- AsFeMg (P4/nmm): DFT-r2SCAN total solar absorptance of an opaque surface 58 %, luminous transmittance of a 10 nm thick film 27 %, hyperbolic bandwidth 0.00 eV, interband ε_2 averaged over 800–2500 nm 8.2
- CoHfP (Pnma): DFT-r2SCAN total solar absorptance of an opaque surface 47 %, luminous transmittance of a 10 nm thick film 23 %, hyperbolic bandwidth 0.00 eV, interband ε_2 averaged over 800–2500 nm 29
- O8Rh4Y (R-3m): DFT-r2SCAN total solar absorptance of an opaque surface 78 %, luminous transmittance of a 10 nm thick film 76 %, hyperbolic bandwidth 0.00 eV, interband ε_2 averaged over 800–2500 nm 2.2
- antiperovskite Ba3SnO (Pm-3m): r2SCAN+rVV10 total solar absorptance of an opaque surface 62 %, luminous transmittance of a 10 nm thick film 38 %, interband ε_2 averaged over 800–2500 nm 11
- C16H6CuN8 (P-1): r2SCAN+rVV10 total solar absorptance of an opaque surface 88 %, luminous transmittance of a 10 nm thick film 88 %, hyperbolic bandwidth 0.21 eV, interband ε_2 averaged over 800–2500 nm 2.2